Compound; Symmetry; Case; Method; Result
Zn2Ga3RhO8; R-3m, #166; carriers: electrons; PBEsol, with HSE06's band energies; "μ_n from full matrix elements, maximum over axes 250 cm²/Vs; electron mobility perpendicular to the c axis in a tetragonal, trigonal or hexagonal crystal 230 cm²/Vs; electron mobility along the c axis of a tetragonal, trigonal or hexagonal crystal 250 cm²/Vs; μ(m*_DOS/m_0)^(3/2) for electrons 40 cm²/Vs; τ_m (electrons) 42 fs; magnitude of the thermoelectric power α for electron doping of 10¹⁸ cm⁻³ within that model 290 uV/K"
HfTiRuRh; P4mm, #99; -; DFT-r2SCAN; "ε″ (interband, 3 eV) 20; ε″ (interband, 5 eV) 14"